formula & space group & theory & result \\
\hline
ScPdGa(101) surface & Pnma & r2SCAN meta-GGA & work function φ 3.73 eV \\
Ca2Pt4Ge3Si & P-4m2 & r2SCAN meta-GGA & imaginary part of the interband dielectric function at 0.5 eV 54; imaginary part of the interband dielectric function at 0.75 eV 58; imaginary part of the interband dielectric function at 1 eV 36; imaginary part of the interband dielectric function at 1.25 eV 28; imaginary part of the interband dielectric function at 1.5 eV 24; imaginary part of the interband dielectric function at 2 eV 12 \\